Ti(NO3)4 (P21/c, #14) by r2SCAN+rVV10 → unit-cell volume (Z = 4) 828.9 Å³, volume per atom 12.19 Å³
ST12 Si by PBEsol → unit cell volume 214.6 Å³, number of atoms in the cell 12, volume per atom 17.89 Å³
hafnium ruthenium copper silicide HfRuCuSi2 (I-4m2, #119) by PBEsol → unit cell volume (10 atoms) 143.5 Å³, volume per atom 14.35 Å³
B2 MgAu (Pm-3m, #221) by vdW-DF-C09 → unit cell volume (Z = 1) 35.09 Å³
BiPO4 (Cmcm) by r2SCAN → unit cell volume (Z = 4) 320.9 Å³
Ga4SeS3 (Cm) by HSE06+D3(BJ) → volume of the unit cell 345.8 Å³, number of formula units Z 2, volume per atom 21.61 Å³
thallium thorium fluoride TlThF5 (C2/m, #12) by r2SCAN → unit cell volume (Z = 4) 471.8 Å³, volume per atom 16.85 Å³
In4Al2As3Sb3 (P3m1, #156) by PBEsol → conventional cell volume 355.2 Å³, number of atoms in the cell 12
zirconium aluminum silicide ZrAl2Si (Cmcm, #63) by PBEsol → conventional cell volume (16 atoms) 264.1 Å³, volume per atom 16.50 Å³
intermetallic BaBi2 (Cmcm, #63) by r2SCAN+rVV10 → cell volume V (12 atoms) 440.6 Å³
niobium tungsten carbide NbWC (P3m1, #156) by PBEsol → cell volume 39.01 Å³, number of formula units Z 1
mercury zinc sulfide HgZn3S4 (Cm, #8) by Stillinger-Weber (force field) → unit cell volume 338.7 Å³, number of formula units Z 2, volume per atom 21.17 Å³
SrHf2Pt2 (I4/mmm) by PBEsol → unit-cell volume 228.4 Å³, number of atoms in the cell 10
Ba3P3N7 (P2/c, #13) by r2SCAN → volume of the unit cell 392.1 Å³, number of formula units Z 2
potassium yttrium bismuth selenide K3Y5Bi4Se2 (R-3m, #166) by r2SCAN+rVV10 → conventional cell volume (hexagonal axes) 1512 Å³, number of atoms in the cell 42
intermetallic Zr2CuAl2 (P4/mbm, #127) by EAM (force field) → unit cell volume (Z = 2) 185.5 Å³
calcium magnesium vanadium oxide Ca5Mg4V6O24 (Fddd, #70) by HSE06 → volume of the conventional unit cell (Z = 8) 3828 Å³, volume per atom 12.27 Å³
tantalum palladium antimonide Ta2PdSb3 (P-4m2, #115) by LDA → cell volume V (Z = 1) 116.4 Å³
Ba2Li3Se2Te2 (I4/mmm, #139) by PET-OMAD-S (machine-learned potential) → cell volume (18 atoms) 485.8 Å³
ordered Al0.5Ga0.5P0.5As0.5 (Pm, #6) by LDA → unit cell volume (8 atoms) 168.5 Å³
cesium silver copper oxide Cs2AgCuO2 (C2/m, #12) by r2SCAN+rVV10 → cell volume V 324.0 Å³, number of atoms in the cell 12
intermetallic TiMnIrZn (F-43m, #216) by r2SCAN+rVV10 → volume of the unit cell 227.0 Å³, number of formula units Z 4
Sr4Mn4Sn3Ge (I4mm) by MACE-MPA-0 (machine-learned potential) (remark: not the ground state) → volume of the conventional unit cell (24 atoms) 642.0 Å³, volume per atom 26.75 Å³
intermetallic Mo5RuPtAl (Pmm2, #25) by HISS → unit cell volume 118.1 Å³, number of formula units Z 1, volume per atom 14.76 Å³
LuGa3SiGe3O14 (C2/m) by PBEsol → cell volume V 429.4 Å³, number of formula units Z 2
intermetallic FeCoRh2 (Fm-3m, #225) by r2SCAN → volume of the unit cell (16 atoms) 211.0 Å³
calcium silver tin nitride Ca4AgSnN2 (Amm2, #38) by MACE-MPA-0 (machine-learned potential) → cell volume (16 atoms) 342.8 Å³
RuW3Ni2Ag2Al8 (Fmmm, #69) by r2SCAN → conventional cell volume (64 atoms) 917.6 Å³
intermetallic Fe2Ni3Cu (P4/mmm, #123) by PBEsol → unit cell volume (Z = 1) 64.61 Å³, volume per atom 10.77 Å³
Sb2O3 (P-3m1, #164) by PBE → unit cell volume 72.70 Å³, number of atoms in the cell 5
CaNi (P63/mmc) by r2SCAN+rVV10 → cell volume (Z = 4) 194.6 Å³, volume per atom 24.32 Å³
Li2Zr2Rh2TlSb (I-42d, #122) by r2SCAN+rVV10 → cell volume V (Z = 4) 533.8 Å³